{"formula": "In2GeS4", "sg": "Pnma, orthorhombic", "case": "As substituting for Ge (As_{Ge})", "xc": "HSE06", "transition level above valence band (+1/0) [eV]": 1.24, "transition level below conduction band (+1/0) [eV]": 0.05}
{"formula": "Cu2CdGeTeS3", "sg": "Cm, monoclinic", "case": "F substituting for Te (F_{Te})", "xc": "r2SCAN with HSE06 band edges", "transition level above valence band (+1/-1) [eV]": 0.81, "transition level below conduction band (+1/-1) [eV]": 0.39}